DFT results

According to r2SCAN, for the best-conducting or the mean polarisation, CoGaAl (Pnma, #62) (remark: above a zero of ε1 at 2.16 eV that is too damped to count) has an energy of the lowest plasmon for the best-conducting or the mean polarisation of 16.98 eV.